Computed values

We ran r2SCAN on In6WO12 (space group R-3) and found that its CV at 50 K is 68 J/(mol K), its CV at 100 K is 167 J/(mol K), its CV at 200 K is 300 J/(mol K), its CV at 298 K is 372 J/(mol K), its CV at 600 K is 443 J/(mol K) and its CV at 1000 K is 462 J/(mol K). We ran r2SCAN on MnOS₄Zn₄ (space group #8) and found that its CV at 50 K is 57 J/(mol K), its CV at 100 K is 122 J/(mol K), its CV at 200 K is 195 J/(mol K), its CV at 298 K is 222 J/(mol K), its CV at 600 K is 242 J/(mol K) and its CV at 1000 K is 247 J/(mol K). We ran r²SCAN+rVV10 on the calcium niobium fluoride CaNb₂F₁₂ (space group #5) and found that its CV at 50 K is 84 J/(mol K), its CV at 100 K is 170 J/(mol K), its CV at 200 K is 261 J/(mol K), its CV at 298 K is 306 J/(mol K), its CV at 600 K is 352 J/(mol K) and its CV at 1000 K is 366 J/(mol K). We ran r2SCAN on Ge2TeS (space group P21/m) and found that its CV at 50 K is 46.0 J/(mol K), its CV at 100 K is 74.8 J/(mol K), its CV at 200 K is 91.6 J/(mol K), its CV at 298 K is 96.0 J/(mol K), its CV at 600 K is 98.8 J/(mol K) and its CV at 1000 K is 99.6 J/(mol K). When the yttrium titanium oxide YTiO₃ (space group #9) is calculated with r²SCAN+U, the CV at 50 K is 10.5 J/(mol K), the CV at 100 K is 35.5 J/(mol K), the CV at 200 K is 76.5 J/(mol K), the CV at 298 K is 97.0 J/(mol K), the CV at 600 K is 116.5 J/(mol K) and the CV at 1000 K is 121.5 J/(mol K). We ran r2SCAN on Y2Si2O7 (space group Pnma) and found that its CV at 50 K is 23 J/(mol K), its CV at 100 K is 74 J/(mol K), its CV at 200 K is 146 J/(mol K), its CV at 298 K is 188 J/(mol K), its CV at 600 K is 242 J/(mol K) and its CV at 1000 K is 262 J/(mol K). When rhenium dioxide trifluoride (ReO2F3) (space group #14) is calculated with r²SCAN+rVV10, the CV at 50 K is 27.0 J/(mol K), the CV at 100 K is 56.4 J/(mol K), the CV at 200 K is 93.0 J/(mol K), the CV at 298 K is 112.2 J/(mol K), the CV at 600 K is 135.6 J/(mol K) and the CV at 1000 K is 144.0 J/(mol K). When the magnesium nickel oxide Mg₃NiO₄ (space group #221) is calculated with r²SCAN+U, the CV at 50 K is 5.6 J/(mol K), the CV at 100 K is 37.6 J/(mol K), the CV at 200 K is 112.0 J/(mol K), the CV at 298 K is 150.4 J/(mol K), the CV at 600 K is 184.8 J/(mol K) and the CV at 1000 K is 194.4 J/(mol K). When sodium triniobate (NaNb3O8) (space group #59) is calculated with r2SCAN, the CV at 50 K is 36 J/(mol K), the CV at 100 K is 102 J/(mol K), the CV at 200 K is 185 J/(mol K), the CV at 298 K is 227 J/(mol K), the CV at 600 K is 275 J/(mol K) and the CV at 1000 K is 289 J/(mol K). We ran r²SCAN+rVV10 on FSb₃Sr₅ (space group #140) and found that its CV at 50 K is 110.7 J/(mol K), its CV at 100 K is 176.4 J/(mol K), its CV at 200 K is 209.7 J/(mol K), its CV at 298 K is 216.9 J/(mol K), its CV at 600 K is 222.3 J/(mol K) and its CV at 1000 K is 224.1 J/(mol K). We ran r2SCAN on rammelsbergite (nickel diarsenide) (NiAs2) (space group #58) and found that its CV at 50 K is 13.5 J/(mol K), its CV at 100 K is 40.2 J/(mol K), its CV at 200 K is 62.7 J/(mol K), its CV at 298 K is 69.0 J/(mol K), its CV at 600 K is 73.2 J/(mol K) and its CV at 1000 K is 74.4 J/(mol K). We ran r2SCAN on Zr2Pt2AlBi (space group I-42d) and found that its CV at 50 K is 46.2 J/(mol K), its CV at 100 K is 97.2 J/(mol K), its CV at 200 K is 132.0 J/(mol K), its CV at 298 K is 141.0 J/(mol K), its CV at 600 K is 147.6 J/(mol K) and its CV at 1000 K is 148.8 J/(mol K).